DFT results

Crystal; Space group; Case; Method; Remark; Result
amorphous SiO2/largely crystalline HfO2 with an oxide layer of 75% Ag and 25% Sr; -; -; r2SCAN meta-GGA; a learned potential made the glass; "Vt shift -1.051 V; added stack thickness Δt 2.067 Å; energy per cation relative to the crystalline oxide -0.328 eV"
monoclinic HfO2; P21/c; interstitial Mn; r2SCAN with HSE06 band edges; further charges may be stable; "E_ZPL (electron capture, initial charge +3) 3.53 eV; reorganisation energy λ for electron capture by a centre of charge +3 1.09 eV; ⟨ħω⟩ (e⁻ capture, initial q = +3) 58 meV; lower-bound Huang-Rhys factor for capture of an electron by the defect with charge +3 18.7; classical NMP barrier (e⁻ capture, initial charge state +3) 1.36 eV; luminescence band maximum for radiative capture of an electron by the defect with charge +3 2.44 eV"
triclinic BaVO₆I; P1; -; r2SCAN meta-GGA; -; mean atomic volume 16 Å³/atom
Ti4AlBi2; I4/mcm; -; r2SCAN meta-GGA; -; mean atomic volume 20 Å³/atom
monoclinic Ag₃As₂O₈; P2₁/c; -; r2SCAN meta-GGA; -; "vibrational contribution to the free energy at 50 K 63 meV per atom; vibrational contribution to the free energy at 100 K 60 meV per atom; vibrational contribution to the free energy at 200 K 48 meV per atom; vibrational contribution to the free energy at 298 K 27 meV per atom; vibrational contribution to the free energy at 600 K -73 meV per atom; vibrational contribution to the free energy at 1000 K -260 meV per atom"
G-phase Pd₁₆Hf₆Si₇; -; -; r2SCAN meta-GGA; -; mean atomic volume 15 Å³/atom
trigonal MgCd₅Se₄Te₂; P3m1; -0.8% uniaxial strain along [11-20]; PET-OMAD-S (machine-learned potential); -; mean atomic volume 30 Å³/atom
rhombohedral copper rhodium sulfide CuRhS₂; R3̄m; -; r2SCAN meta-GGA; has imaginary modes; "softest phonon mode frequency (negative if unstable) -32 cm^-1; maximum phonon wavenumber 456 cm^-1"
tetradymite-type Sb₂Te₂Se; -; Seᵢ center, in the growth that favours it most; r2SCAN+rVV10 with HSE06 band edges; further charges may be stable; formation energy with the Fermi level at midgap 1.64 eV
AgMnO2; C2/m; +2% biaxial strain in the (100) plane; r2SCAN meta-GGA; not the ground state; lowest optical-branch frequency at the BZ center (negative for an imaginary mode) 83.13 cm^-1
monoclinic indium chromium oxide In₃CrO₆; P2₁/c; -; r2SCAN+U shifted to the HSE06 gap; -; "static index of refraction (electronic only) 2.12; ε∞ 4.47; n at 589 nm 2.18; birefringence in the long-wavelength limit 0.040; birefringence at a wavelength of 589 nm 0.035; energy at which direct absorption first reaches 1 per micrometre 3.60 eV"
orthorhombic Y-Sc-Cu compound YSc₂Cu; Cmcm; neutral V_Sc center, 32-atom cell, from the pure elements; HSE06 hybrid DFT; doubtful: it includes the strain energy of another functional's geometry; defect formation enthalpy ΔHf 2.1 eV